Computed values

DFT-r2SCAN run on LaRhIr2B2 (space group Cmmm) finished: unscreened Drude plasma energy = 4.37 eV, smallest principal value of unscreened ħω_p = 3.35 eV, lowest plasmon energy ħω_pl = 13.48 eV, total solar absorptance of an opaque surface = 46 %, VLT (10 nm film) = 26 %, spectral extent of optical hyperbolicity = 0.00 eV
r²SCAN+rVV10 run on Rb2P3 (space group Fmmm) finished: E above hull = 0.0 meV atom⁻¹, cohesive energy per atom = 3.03 eV/atom, ρ = 2.81 g/cm3
BEEF-vdW run on cesium strontium calcium iodide (Cs2SrCaI6) (space group Fm-3m, cubic) finished: formation energy per atom = -1.87 eV/atom
DFT-PBEsol run on cesium magnesium arsenide (CsMg4As3) (space group P4/mmm, tetragonal) finished: elastic constant C13 = 10.93 GPa, elastic constant C33 = 39.77 GPa, elastic constant C44 = 11.31 GPa, Poisson's ratio (Hill) = 0.224, vL (polycrystal) = 3.879 km/s, polycrystalline shear wave velocity = 2.314 km/s
DFT-r2SCAN run on manganese neptunium selenide (MnNpSe3) (space group Cmcm, orthorhombic) finished: local magnetic moment on Mn = 4.22 μ_B, local magnetic moment on Np = 3.35 μ_B
DFT-r2SCAN run on amorphous Ta44Ge40Hf16 oxide (remark: a learned potential made the glass) finished: static dielectric constant ε0 = 12.227
DFT-r2SCAN run on MoO6SeSr (space group P-1, triclinic) finished: r²SCAN bandgap excluding SOC = 2.66 eV
DFT-r2SCAN run on niobium telluride (Nb2Te3) (space group P2_1/m, monoclinic), (010) surface plane, 7.2 Å film finished: average DOS within approximately ±0.2 eV of the Fermi level = 0.576 states/eV per atom
r²SCAN+rVV10 run on rubidium bismuth antimonide (Rb6BiSb) (space group P-6m2, hexagonal) finished: in-plane electron effective mass m*ab = 0.16 m_0, electron effective mass along c = 0.11 m_0
DFT-r2SCAN run on intermetallic Ta4W3Pd (space group Pmmm, orthorhombic) finished: absorption cross section per unit volume of a small sphere in water from 400 to 700 nm = 13 μm²/μm³, absorption cross section per unit volume of a small sphere in water from 700 to 1350 nm = 3.6 μm²/μm³
DFT-r2SCAN run on intermetallic ScMg3Ag2 (space group P6_3/mmc, hexagonal) finished: partial DOS of Sc 3d states at EF per eV and Sc atom = 1.97, partial DOS of Ag 4d states at EF per eV and Ag atom = 0.049
DFT (LDA) run on intermetallic TiCrNiAl (space group F-43m, cubic), +2.4% uniaxial strain along [001] finished: net magnetization = 0.65 μ_B/atom
r²SCAN+rVV10 run on AsGaMgS (space group R3m, rhombohedral) finished: bulk modulus B0 = 66 GPa
r²SCAN+U run on PbMnO3 (space group P63/mmc) finished: maximum local magnetic moment = 2.54 μ_B, magnetisation μ0M = 0.00 T, ferromagnetic stabilization energy relative to the lowest competing magnetic order = -53 meV per magnetic atom
DFT-r2SCAN run on yttrium chromium gallium carbide (Y2Cr4Ga3C3) (space group C2/c, monoclinic) finished: bulk modulus B0 = 128 GPa
r²SCAN+rVV10 run on GeSe3Si (space group C2/m, monoclinic) finished: specific heat at constant volume at 298 K = 0.339 J/(g K)
r²SCAN+U run on SrNi(SO4)2 (space group R-3) finished: E above hull = 23 meV atom⁻¹, ρ = 4.04 g/cm3
r²SCAN+rVV10 run on Fm-3m MgSe(100) on C2221 Y3TaO7(010) finished: work of separation = 0.790 J m⁻², shortest nearest-neighbour distance across the interface = 1.88 Å, interface dipole Δ = -0.250 eV
PET-OMat-S (machine-learned potential) run on Ge2Pb3Sn (space group P3m1, trigonal) finished: wavenumber of the lowest-lying optical phonon at the Brillouin zone centre (negative if imaginary) = 13.25 1/cm
DFT-r2SCAN run on intermetallic La3Ni2In3 (space group P-62m, hexagonal) finished: modulus of rigidity = 19 GPa, modulus of elasticity = 53 GPa
DFT-r2SCAN run on V2Co3Zn (space group P4/mmm) finished: minimum vanadium–cobalt bond distance d_min = 2.44 Å, minimum cobalt–zinc bond distance d_min = 2.52 Å
r²SCAN+rVV10 shifted to the HSE06 gap run on C5H8F4N2O (space group C2/c, monoclinic) finished: RI (long-wavelength limit) = 1.56, clamped-ion dielectric permittivity ε(∞) = 2.45, index of refraction n for 589 nm light = 1.58, long-wavelength birefringence = 0.050, birefringence Δn at 589 nm = 0.052, V-number = 76
DFT-r2SCAN run on Li4CuGa2 (space group R-3m) finished: bulk modulus B0 = 46 GPa
DFT-r2SCAN run on lanthanum yttrium zinc silicide (LaY2Zn4Si4) (space group Immm, orthorhombic) finished: plasma frequency = 3.49 eV, root-mean-square Fermi velocity = 5.68 ×10⁵ m/s, resistivity–mean free path product (ρλ) = 24.3 ×10⁻¹⁶ Ω m², plasma frequency along the direction where it is lowest = 3.15 eV, largest principal plasma frequency = 3.68 eV, product of resistivity and electron mean free path along the most favourable axis = 22.2 ×10⁻¹⁶ Ω m²